{"formula": "YZnZr₂", "sg": "Immm, orthorhombic", "xc": "r2SCAN", "yttrium 4d density of states at the Fermi energy per eV per yttrium atom": 0.75, "zirconium 4d density of states at the Fermi energy per eV per zirconium atom": 0.80, "zinc 3d density of states at the Fermi energy per eV per zinc atom": 0.011}
{"formula": "ordered La₂BiAs₀.₅P₀.₅", "sg": "P2/m, monoclinic", "xc": "r²SCAN+rVV10", "phosphorus 3p density of states at the Fermi energy per eV per phosphorus atom": 0.037}
{"formula": "MgMnRuGa", "sg": "F-43m", "xc": "r2SCAN", "manganese 3d density of states at the Fermi energy per eV per manganese atom": 0.20, "ruthenium 4d density of states at the Fermi energy per eV per ruthenium atom": 0.51, "gallium 4s density of states at the Fermi energy per eV per gallium atom": 0.033, "gallium 4p density of states at the Fermi energy per eV per gallium atom": 0.23}
{"formula": "CrCu₃S₄", "sg": "I4̄2m, tetragonal", "xc": "r2SCAN", "copper 3d density of states at the Fermi energy per eV per copper atom": 0.42, "chromium 3d density of states at the Fermi energy per eV per chromium atom": 0.55, "sulfur 3p density of states at the Fermi energy per eV per sulfur atom": 0.40}